With PET-OMAD, quasi-harmonic to first order, at constant pressure (on a structure that the potential relaxed and DFT didn't), we obtain for TiTaW2 (space group Fm-3m) a molar heat capacity C$_p$ at 300 K using a machine-learning force field of 96.0 J/(mol K).
Calculations on NaZr2TiN4 (space group Cmmm) with a learned potential, quasi-harmonic to first order, at constant pressure, on a structure that the potential relaxed and DFT didn't yield a molar heat capacity C$_p$ at 300 K using a machine-learning force field of 155.2 J/(mol K).
Calculations on Li$_2$NiO$_3$ (space group C2/m, #12) with a learned potential, quasi-harmonic to first order, at constant pressure, on a structure that the potential relaxed and DFT didn't yield a molar heat capacity C$_p$ at 300 K using a machine-learning force field of 108.0 J/(mol K).
With PET-OMAD, quasi-harmonic to first order, at constant pressure (on a structure that the potential relaxed and DFT didn't), we obtain for KCu$_2$S$_2$ (space group I4/mmm, #139) a molar heat capacity C$_p$ at 300 K using a machine-learning force field of 120.5 J/(mol K).
Calculations on HgTl$_2$Sb (space group P4/nmm, #129) with PET-OMat, quasi-harmonic to first order, at constant pressure, on a structure that the potential relaxed and DFT didn't yield a molar heat capacity C$_p$ at 300 K using a machine-learning force field of 104.0 J/(mol K).
With a learned potential, quasi-harmonic to first order, at constant pressure, on a structure that the potential relaxed and DFT didn't, we obtain for Na2TbTlPb4 (space group P4/mmm) a molar heat capacity C$_p$ at 300 K using a machine-learning force field of 204.0 J/(mol K).
With PET-MAD, quasi-harmonic to first order, at constant pressure, on a structure that the potential relaxed and DFT didn't, we obtain for Hf6IrAl2 (space group P-62m) a molar heat capacity C$_p$ at 300 K using a machine-learning force field of 215.1 J/(mol K).
Calculations on Dy$_3$Hg$_2$TlSn$_2$ (space group Cmcm, #63) with a learned potential, quasi-harmonic to first order, at constant pressure, on a structure that the potential relaxed and DFT didn't yield a molar heat capacity C$_p$ at 300 K using a machine-learning force field of 201.6 J/(mol K).